First-principles data

With r2SCAN+rVV10, we obtain for ThSi2 (space group P6/mmm) a unit cell volume (3 atoms) of 60.81 Å³. Calculations on In2GaSbN4 (space group Amm2) with r2SCAN meta-GGA yield a unit cell volume (Z = 2) of 235.8 Å³.